First-principles data

Dy2CuB8O16 (space group P21/c) was studied in r²SCAN, where its entropy of lattice vibrations at 50 K equals 22 J/(mol K), its entropy of lattice vibrations at 100 K equals 84 J/(mol K), its entropy of lattice vibrations at 200 K equals 230 J/(mol K), its entropy of lattice vibrations at 298 K equals 359 J/(mol K), its entropy of lattice vibrations at 600 K equals 686 J/(mol K) and its entropy of lattice vibrations at 1000 K equals 986 J/(mol K).
Within r2SCAN+rVV10, NaSbF$_{4}$ (space group P2$_{1}$/c) is found to have an entropy of lattice vibrations at 50 K of 23.4 J/(mol K), an entropy of lattice vibrations at 100 K of 60.0 J/(mol K), an entropy of lattice vibrations at 200 K of 125.4 J/(mol K), an entropy of lattice vibrations at 298 K of 174.6 J/(mol K), an entropy of lattice vibrations at 600 K of 271.2 J/(mol K) and an entropy of lattice vibrations at 1000 K of 346.2 J/(mol K).
spinel Co$_{2}$MgO$_{4}$ was studied in r2SCAN+U, where its entropy of lattice vibrations at 50 K equals 2.1 J/(mol K), its entropy of lattice vibrations at 100 K equals 11.2 J/(mol K), its entropy of lattice vibrations at 200 K equals 46.2 J/(mol K), its entropy of lattice vibrations at 298 K equals 85.4 J/(mol K), its entropy of lattice vibrations at 600 K equals 182.7 J/(mol K) and its entropy of lattice vibrations at 1000 K equals 266.0 J/(mol K).
MnMgO$_{3}$ ilmenite was studied in r2SCAN+U, where its entropy of lattice vibrations at 50 K equals 1.0 J/(mol K), its entropy of lattice vibrations at 100 K equals 9.0 J/(mol K), its entropy of lattice vibrations at 200 K equals 37.0 J/(mol K), its entropy of lattice vibrations at 298 K equals 67.0 J/(mol K), its entropy of lattice vibrations at 600 K equals 138.5 J/(mol K) and its entropy of lattice vibrations at 1000 K equals 198.5 J/(mol K).
Within r²SCAN, Ir$_{4}$Ca$_{3}$Si$_{4}$ (space group I$\bar{4}$3m) is found to have an entropy of lattice vibrations at 50 K of 33 J/(mol K), an entropy of lattice vibrations at 100 K of 108 J/(mol K), an entropy of lattice vibrations at 200 K of 238 J/(mol K), an entropy of lattice vibrations at 298 K of 331 J/(mol K), an entropy of lattice vibrations at 600 K of 513 J/(mol K) and an entropy of lattice vibrations at 1000 K of 650 J/(mol K).
Within r2SCAN+rVV10, FrLiPo (space group P4/nmm) is found to have an entropy of lattice vibrations at 50 K of 40.5 J/(mol K), an entropy of lattice vibrations at 100 K of 75.3 J/(mol K), an entropy of lattice vibrations at 200 K of 119.4 J/(mol K), an entropy of lattice vibrations at 298 K of 147.3 J/(mol K), an entropy of lattice vibrations at 600 K of 198.6 J/(mol K) and an entropy of lattice vibrations at 1000 K of 236.4 J/(mol K).
BiGd$_{3}$O$_{7}$ (space group Cmcm) was studied in r²SCAN, where its entropy of lattice vibrations at 50 K equals 23 J/(mol K), its entropy of lattice vibrations at 100 K equals 76 J/(mol K), its entropy of lattice vibrations at 200 K equals 179 J/(mol K), its entropy of lattice vibrations at 298 K equals 262 J/(mol K), its entropy of lattice vibrations at 600 K equals 433 J/(mol K) and its entropy of lattice vibrations at 1000 K equals 569 J/(mol K).
Within r²SCAN, BaLiBS$_{3}$ (space group P2$_{1}$/c) is found to have an entropy of lattice vibrations at 50 K of 21.6 J/(mol K), an entropy of lattice vibrations at 100 K of 60.6 J/(mol K), an entropy of lattice vibrations at 200 K of 124.2 J/(mol K), an entropy of lattice vibrations at 298 K of 171.0 J/(mol K), an entropy of lattice vibrations at 600 K of 264.6 J/(mol K) and an entropy of lattice vibrations at 1000 K of 338.4 J/(mol K).
Within r²SCAN, full-Heusler SnHfCo$_{2}$ is found to have an entropy of lattice vibrations at 50 K of 8.8 J/(mol K), an entropy of lattice vibrations at 100 K of 39.2 J/(mol K), an entropy of lattice vibrations at 200 K of 92.8 J/(mol K), an entropy of lattice vibrations at 298 K of 129.2 J/(mol K), an entropy of lattice vibrations at 600 K of 197.2 J/(mol K) and an entropy of lattice vibrations at 1000 K of 247.6 J/(mol K).
Ga$_{5}$MnLa$_{3}$O$_{14}$ (space group P321) was studied in r2SCAN+U, where its entropy of lattice vibrations at 50 K equals 39 J/(mol K), its entropy of lattice vibrations at 100 K equals 133 J/(mol K), its entropy of lattice vibrations at 200 K equals 322 J/(mol K), its entropy of lattice vibrations at 298 K equals 483 J/(mol K), its entropy of lattice vibrations at 600 K equals 826 J/(mol K) and its entropy of lattice vibrations at 1000 K equals 1104 J/(mol K).
Within r²SCAN, Y$_{2}$GeO$_{5}$ (space group Pnma) is found to have an entropy of lattice vibrations at 50 K of 6.4 J/(mol K), an entropy of lattice vibrations at 100 K of 31.2 J/(mol K), an entropy of lattice vibrations at 200 K of 92.8 J/(mol K), an entropy of lattice vibrations at 298 K of 148.0 J/(mol K), an entropy of lattice vibrations at 600 K of 267.2 J/(mol K) and an entropy of lattice vibrations at 1000 K of 364.0 J/(mol K).
Pd$_{4}$TiZr$_{2}$Sb$_{4}$ (space group I$\bar{4}$2m) was studied in r²SCAN, where its entropy of lattice vibrations at 50 K equals 38 J/(mol K), its entropy of lattice vibrations at 100 K equals 132 J/(mol K), its entropy of lattice vibrations at 200 K equals 284 J/(mol K), its entropy of lattice vibrations at 298 K equals 386 J/(mol K), its entropy of lattice vibrations at 600 K equals 573 J/(mol K) and its entropy of lattice vibrations at 1000 K equals 712 J/(mol K).
Tb$_{2}$Te$_{4}$O$_{11}$ (space group C2/c) was studied in r²SCAN, where its entropy of lattice vibrations at 50 K equals 37 J/(mol K), its entropy of lattice vibrations at 100 K equals 117 J/(mol K), its entropy of lattice vibrations at 200 K equals 272 J/(mol K), its entropy of lattice vibrations at 298 K equals 394 J/(mol K), its entropy of lattice vibrations at 600 K equals 653 J/(mol K) and its entropy of lattice vibrations at 1000 K equals 860 J/(mol K).
SnHgCu$_{2}$Te$_{2}$Se$_{2}$ (space group C2) was studied in r2SCAN+rVV10, where its entropy of lattice vibrations at 50 K equals 68.0 J/(mol K), its entropy of lattice vibrations at 100 K equals 152.8 J/(mol K), its entropy of lattice vibrations at 200 K equals 272.0 J/(mol K), its entropy of lattice vibrations at 298 K equals 347.2 J/(mol K), its entropy of lattice vibrations at 600 K equals 484.0 J/(mol K) and its entropy of lattice vibrations at 1000 K equals 585.6 J/(mol K).
ScSb$_{3}$S$_{6}$ (space group P2$_{1}$/m) was studied in r2SCAN+rVV10, where its entropy of lattice vibrations at 50 K equals 45 J/(mol K), its entropy of lattice vibrations at 100 K equals 118 J/(mol K), its entropy of lattice vibrations at 200 K equals 243 J/(mol K), its entropy of lattice vibrations at 298 K equals 332 J/(mol K), its entropy of lattice vibrations at 600 K equals 499 J/(mol K) and its entropy of lattice vibrations at 1000 K equals 625 J/(mol K).
Within r²SCAN, TiCu$_{2}$Se$_{3}$ (space group C2/m) is found to have an entropy of lattice vibrations at 50 K of 22.8 J/(mol K), an entropy of lattice vibrations at 100 K of 72.0 J/(mol K), an entropy of lattice vibrations at 200 K of 153.0 J/(mol K), an entropy of lattice vibrations at 298 K of 207.6 J/(mol K), an entropy of lattice vibrations at 600 K of 309.0 J/(mol K) and an entropy of lattice vibrations at 1000 K of 385.2 J/(mol K).
Within r²SCAN, Zn$_{2}$SiF$_{8}$ (space group C2/m) is found to have an entropy of lattice vibrations at 50 K of 15 J/(mol K), an entropy of lattice vibrations at 100 K of 57 J/(mol K), an entropy of lattice vibrations at 200 K of 150 J/(mol K), an entropy of lattice vibrations at 298 K of 228 J/(mol K), an entropy of lattice vibrations at 600 K of 395 J/(mol K) and an entropy of lattice vibrations at 1000 K of 529 J/(mol K).
Within r2SCAN+U, ZnMnCr2O6 (space group R3) is found to have an entropy of lattice vibrations at 50 K of 4 J/(mol K), an entropy of lattice vibrations at 100 K of 25 J/(mol K), an entropy of lattice vibrations at 200 K of 87 J/(mol K), an entropy of lattice vibrations at 298 K of 150 J/(mol K), an entropy of lattice vibrations at 600 K of 295 J/(mol K) and an entropy of lattice vibrations at 1000 K of 416 J/(mol K).
Mg$_{2}$Si (space group Pnma) was studied in r²SCAN, where its entropy of lattice vibrations at 50 K equals 4.8 J/(mol K), its entropy of lattice vibrations at 100 K equals 21.6 J/(mol K), its entropy of lattice vibrations at 200 K equals 57.0 J/(mol K), its entropy of lattice vibrations at 298 K equals 82.8 J/(mol K), its entropy of lattice vibrations at 600 K equals 132.6 J/(mol K) and its entropy of lattice vibrations at 1000 K equals 170.1 J/(mol K). As measured, Mg2Si (Fm-3m) has a standard entropy of 75 J/(mol K).
Within r²SCAN, Fe$_{2}$BaOS$_{2}$ (space group Pmmn) is found to have an entropy of lattice vibrations at 50 K of 19.8 J/(mol K), an entropy of lattice vibrations at 100 K of 60.0 J/(mol K), an entropy of lattice vibrations at 200 K of 129.6 J/(mol K), an entropy of lattice vibrations at 298 K of 180.6 J/(mol K), an entropy of lattice vibrations at 600 K of 279.0 J/(mol K) and an entropy of lattice vibrations at 1000 K of 354.0 J/(mol K).
scheelite YLiF$_{4}$ was studied in r²SCAN, where its entropy of lattice vibrations at 50 K equals 7.2 J/(mol K), its entropy of lattice vibrations at 100 K equals 29.4 J/(mol K), its entropy of lattice vibrations at 200 K equals 83.4 J/(mol K), its entropy of lattice vibrations at 298 K equals 129.6 J/(mol K), its entropy of lattice vibrations at 600 K equals 224.4 J/(mol K) and its entropy of lattice vibrations at 1000 K equals 298.2 J/(mol K).
SrAl$_{2}$P$_{2}$O$_{8}$F$_{2}$ (space group P2$_{1}$2$_{1}$2$_{1}$) was studied in r²SCAN, where its entropy of lattice vibrations at 50 K equals 12 J/(mol K), its entropy of lattice vibrations at 100 K equals 46 J/(mol K), its entropy of lattice vibrations at 200 K equals 136 J/(mol K), its entropy of lattice vibrations at 298 K equals 220 J/(mol K), its entropy of lattice vibrations at 600 K equals 422 J/(mol K) and its entropy of lattice vibrations at 1000 K equals 596 J/(mol K).
calcite-type FeBO$_{3}$ (space group R$\bar{3}$c) was studied in r2SCAN+U, where its entropy of lattice vibrations at 50 K equals 1.5 J/(mol K), its entropy of lattice vibrations at 100 K equals 10.0 J/(mol K), its entropy of lattice vibrations at 200 K equals 37.5 J/(mol K), its entropy of lattice vibrations at 298 K equals 64.5 J/(mol K), its entropy of lattice vibrations at 600 K equals 129.0 J/(mol K) and its entropy of lattice vibrations at 1000 K equals 186.0 J/(mol K).
Within r²SCAN, rock salt YAs is found to have an entropy of lattice vibrations at 50 K of 5.6 J/(mol K), an entropy of lattice vibrations at 100 K of 22.4 J/(mol K), an entropy of lattice vibrations at 200 K of 50.2 J/(mol K), an entropy of lattice vibrations at 298 K of 68.8 J/(mol K), an entropy of lattice vibrations at 600 K of 102.8 J/(mol K) and an entropy of lattice vibrations at 1000 K of 128.0 J/(mol K).